Simulation summary

Formula & Symmetry & Functional & Remark & Result \\
\hline
CsPbSb & R3m & LDA & - & unit cell volume (hexagonal axes, Z = 3) 361.8 Å³ \\
Ca4N2ClI & R-3m & PET-OMat-S (machine-learned potential) & - & unit cell volume (hexagonal axes) 510.0 Å³; number of formula units Z 3; volume per atom 21.25 Å³ \\
Co7Ir & I4/mmm & GGA-PBEsol & doubtful: it relaxed to a cell whose proportions differ from the given one's by over 8% & unit cell volume 178.1 Å³; number of formula units Z 2; volume per atom 11.13 Å³ \\
PbZnSSe & P3m1 & PBE+U & - & unit cell volume 112.5 Å³; number of atoms in the cell 4 \\
AgInGa4S4Se4 & P-42m & HSE & - & unit cell volume (Z = 1) 343.3 Å³ \\
Sr3Tl2Sn & Cmmm & r²SCAN & - & unit cell volume (Z = 2) 401.8 Å³ \\
Tl2Ga2TeSe3 & Fmm2 & SevenNet-l3i5 (machine-learned potential) & - & unit cell volume 929.9 Å³; number of formula units Z 4 \\
Pb2LaNbO6 & I4/m & HSE & - & unit cell volume 305.3 Å³; number of atoms in the cell 20 \\
CuZn2AlTe4 & I-42m & r²SCAN+rVV10 & - & unit cell volume (Z = 2) 441.0 Å³; volume per atom 27.56 Å³ \\
RhIn2 & I4/mcm & MACE-MPA-0 (machine-learned potential) & - & unit cell volume (Z = 4) 248.3 Å³ \\
MoWSi2C4 & P3m1 & r²SCAN & - & unit cell volume 91.87 Å³; number of formula units Z 1 \\
MnGe3S2Se2 & Imm2 & GGA-PBE & - & unit cell volume 332.5 Å³; number of atoms in the cell 16; volume per atom 20.78 Å³ \\